First-principles data

Calculations on Mg2La3In in Cmmm with r2SCAN meta-GGA yield a conventional cell volume (12 atoms) of 376.4 Å³.
Calculations on CsRbThCl6 in #163 with r2SCAN+rVV10 yield a unit cell volume of 702.5 Å³ and a number of atoms in the cell of 18.
With r2SCAN meta-GGA, we obtain for RbMnAs in #129 a unit cell volume of 161.0 Å³ and a number of formula units Z of 2.
With r2SCAN+rVV10, we obtain for Rb3Pr2PmS6 in C2/m a cell volume of 701.8 Å³, a number of formula units Z of 2 and a volume per atom of 29.24 Å³.
Calculations on InAg3O2 in #51 with SevenNet-0 (machine-learned potential) (remark: doubtful: it relaxed to a cell whose proportions differ from the given one's by over 8%) yield a volume of the unit cell of 230.5 Å³, a number of formula units Z of 2 and a volume per atom of 19.21 Å³.
With rev-vdW-DF2, we obtain for Pb2Ga2Te5 in P-3m1 a unit cell volume of 269.5 Å³ and a number of atoms in the cell of 9.
Calculations on Na2AuP in #63 with PBE+D3 yield a cell volume V of 336.9 Å³ and a number of formula units Z of 4.
With EAM (force field), we obtain for FeNiAl2 in P4/mmm a unit cell volume of 53.34 Å³ and a number of atoms in the cell of 4.
Calculations on K6TiCr2F18 in #150 with PBE+U yield a conventional cell volume (27 atoms) of 520.0 Å³.
Calculations on W6PtPd in #123 with PET-OMat-S (machine-learned potential) yield a conventional cell volume of 126.8 Å³, a number of formula units Z of 1 and a volume per atom of 15.86 Å³.
With PET-MAD-S 1.6 (machine-learned potential), we obtain for NbWAl6 in #123 a volume of the unit cell (Z = 1) of 122.0 Å³.
With PBE+D3(BJ), we obtain for MoCrO6 in #6 a conventional cell volume of 119.4 Å³ and a number of atoms in the cell of 8.
With PET-OMat-S (machine-learned potential), we obtain for HfZrNb2N4 in #65 a unit cell volume of 183.4 Å³, a number of formula units Z of 2 and a volume per atom of 11.46 Å³.
Calculations on In2VTe4 in #164 with r2SCAN+rVV10 yield a volume of the unit cell (Z = 1) of 230.7 Å³.
Calculations on MgHfRuRh in #216 with DFT-LDA yield a unit cell volume of 241.7 Å³, a number of formula units Z of 4 and a volume per atom of 15.10 Å³.
With DFT-LDA, we obtain for Zr6O2N in #58 a unit cell volume of 274.3 Å³, a number of atoms in the cell of 18 and a volume per atom of 15.24 Å³.